First-principles data

At the PBEsol level, MgAg2SiO4 (I-4, #82) shows an E_onset (α = 10 μm⁻¹) of 3.938 eV, a reflectivity at 589 nm of 12.73 %, a refractive index at 589 nm of 2.093, an optical constant k at λ = 589 nm of 0.163, a refractive index at 193 nm of 2.189 and an optical constant k at λ = 193 nm of 0.895.
At the r2SCAN level, Ca6W2N6O (R-3) (at 9 GPa) shows an E_onset (α = 10 μm⁻¹) of 1.931 eV, a reflectivity at 589 nm of 27.36 %, a refractive index at 589 nm of 3.006, an optical constant k at λ = 589 nm of 0.710, a refractive index at 193 nm of 1.978 and an optical constant k at λ = 193 nm of 1.452.
According to HSE06, ZnMgSr2P2F2 (P2_1/m, #11) ((2+2) SL) has an E_onset (α = 10 μm⁻¹) of 3.601 eV, a reflectivity at 589 nm of 19.26 %, a refractive index at 589 nm of 2.564, an optical constant k at λ = 589 nm of 0.000, a refractive index at 193 nm of 1.484 and an optical constant k at λ = 193 nm of 2.446.
At the r2SCAN+D3(BJ) level, In3Al2P3Sb2 (Imm2) shows an E_onset (α = 10 μm⁻¹) of 2.298 eV, a reflectivity at 589 nm of 34.03 %, a refractive index at 589 nm of 3.767, an optical constant k at λ = 589 nm of 0.342, a refractive index at 193 nm of 1.182 and an optical constant k at λ = 193 nm of 2.357.
At the TASK level, AgFr4Br3 (Cmmm, #65) shows an E_onset (α = 10 μm⁻¹) of 3.814 eV, a reflectivity at 589 nm of 6.080 %, a refractive index at 589 nm of 1.655, an optical constant k at λ = 589 nm of 0.000, a refractive index at 193 nm of 1.739 and an optical constant k at λ = 193 nm of 0.155.
At the r2SCAN level, Al2Mg2SrN4 (Cm, #8) shows an E_onset (α = 10 μm⁻¹) of 3.971 eV, a reflectivity at 589 nm of 15.16 %, a refractive index at 589 nm of 2.275, an optical constant k at λ = 589 nm of 0.000, a refractive index at 193 nm of 2.221 and an optical constant k at λ = 193 nm of 0.981.
At the HSE06 level, Rb2KNb3O9 (P3m1) (at 6 GPa) shows an E_onset (α = 10 μm⁻¹) of 4.681 eV, a reflectivity at 589 nm of 13.54 %, a refractive index at 589 nm of 2.164, an optical constant k at λ = 589 nm of 0.000, a refractive index at 193 nm of 2.402 and an optical constant k at λ = 193 nm of 1.206.
At the r2SCAN level, cubic double perovskite strontium aluminum tantalate (+1% isotropic strain within the (110) plane) shows an E_onset (α = 10 μm⁻¹) of 4.832 eV, a reflectivity at 589 nm of 12.64 %, a refractive index at 589 nm of 2.104, an optical constant k at λ = 589 nm of 0.000, a refractive index at 193 nm of 1.656 and an optical constant k at λ = 193 nm of 0.765.
According to MS-PBEl, H4NiO2F2 (C2/m, #12) has an E_onset (α = 10 μm⁻¹) of 6.253 eV, a reflectivity at 589 nm of 4.852 %, a refractive index at 589 nm of 1.565, an optical constant k at λ = 589 nm of 0.000, a refractive index at 193 nm of 1.925 and an optical constant k at λ = 193 nm of 0.270.